18R-tin diselenide (R-3m, rhombohedral) (at 2 GPa) was studied in r2SCAN+D3(BJ), where its a-axis length equals 3.796 Å, its unit-cell edge length c equals 53.57 Å, its mass density equals 6.185 g cm⁻³, its average nearest-neighbor distance equals 2.698 Å and its average distance from the Se site to its 3 nearest neighbors equals 2.698 Å. In the lab, SnSe2 (trigonal, P-3m1) at ambient pressure shows a density of 6.01 g/cm³.